Calculated properties

Formula  Theory  Remark  Result
P6<sub>4</sub>22 TaSi<sub>2</sub> (10-10) deposited on P31c Si<sub>3</sub>N<sub>4</sub> (10-10)  r2SCAN+rVV10 with HSE06 band edges  this method failed a lab check: a barrier's change between two metals on one substrate  φ<sub>Bn</sub> 3.48 eV; φ<sub>Bp</sub> 2.66 eV
Ti<sub>2</sub>Ga/InAlP<sub>2</sub> (110) Schottky junction  r2SCAN with HSE06 band edges  this method failed its lab check  φ<sub>Bn</sub> 0.80 eV; φ<sub>Bp</sub> 1.43 eV
Hf<sub>3</sub>Rh<sub>5</sub>/Ge (110) Schottky junction  r2SCAN with HSE06 band edges  this method failed its lab check  φ<sub>Bn</sub> 0.47 eV; φ<sub>Bp</sub> 0.18 eV
Ba(110) on BeO(10−10) (wurtzite structure)  r2SCAN+rVV10 with HSE06 band edges  -  φ<sub>Bn</sub> 3.55 eV
Fm-3m Cu(111) on P-3m1 CaZn2P2(0001)  r2SCAN+rVV10 with HSE06 band edges  this method failed a lab check: a barrier's change between two metals on one substrate  φ<sub>Bn</sub> 0.681 eV; φ<sub>Bp</sub> 0.815 eV
Co (0001)/SiO<sub>2</sub> (001) (α-cristobalite type)  r2SCAN+rVV10 with HSE06 band edges  -  φ<sub>Bn</sub> 3.42 eV
Pb (111)/1L-WSe<sub>2</sub> junction  r2SCAN+rVV10 with HSE06 band edges  this method failed a lab check: a barrier's change between two contacts, against spectra  φ<sub>Bn</sub> 0.529 eV; φ<sub>Bp</sub> 1.221 eV
ErGa2 on AlGaAs2(001)  r2SCAN with HSE06 band edges  this method failed its lab check; 4f levels left out  φ<sub>Bn</sub> 0.70 eV; φ<sub>Bp</sub> 1.04 eV
Im-3m Na(110) on P42/mnm TiO2(110)  r2SCAN+rVV10 with HSE06 band edges  this method failed a lab check: a barrier's change between two metals on one substrate  φ<sub>Bn</sub> 0.363 eV; φ<sub>Bp</sub> 3.01 eV
C2/m CoGe (001) deposited on P-3m1 SnSe<sub>2</sub> (0001)  r2SCAN+rVV10 with HSE06 band edges  this method failed a lab check: a barrier's change between two metals on one substrate  φ<sub>Bn</sub> 0.21 eV; φ<sub>Bp</sub> 1.05 eV
P6<sub>3</sub>/mmc Ru (10-10) deposited on I4/mmm Ba<sub>4</sub>As<sub>2</sub>O (001), fit 3  r2SCAN+rVV10 with HSE06 band edges  this method failed a lab check: a barrier's change between two metals on one substrate  φ<sub>Bn</sub> -0.0702 eV; φ<sub>Bp</sub> 1.20 eV
P6<sub>3</sub>/mmc Re (0001) deposited on Pnma ScAlO<sub>3</sub> (100)  r2SCAN+rVV10 with HSE06 band edges  this method failed a lab check: a barrier's change between two metals on one substrate  φ<sub>Bn</sub> 2.25 eV; φ<sub>Bp</sub> 4.29 eV
BePd/Si (111) Schottky junction  r2SCAN with HSE06 band edges  this method failed its lab check  φ<sub>Bn</sub> 0.52 eV; φ<sub>Bp</sub> 0.60 eV
YAs on ZnS(110)  r2SCAN with HSE06 band edges  this method failed a lab check: a barrier's change between two contacts on one III–V crystal; this method failed a lab check: a barrier's change between two nitrides or other such compounds on Si or Ge  φ<sub>Bn</sub> 1.26 eV; φ<sub>Bp</sub> 2.10 eV
Cmcm CaAg (001) deposited on R-3 MgPSe<sub>3</sub> (0001)  r2SCAN+rVV10 with HSE06 band edges  this method failed a lab check: a barrier's change between two metals on one substrate  φ<sub>Bn</sub> 1.05 eV; φ<sub>Bp</sub> 1.95 eV
TiSb on β-Ga2O3(001)  r2SCAN with HSE06 band edges  this method failed its lab check  φ<sub>Bn</sub> -0.03 eV; φ<sub>Bp</sub> 4.21 eV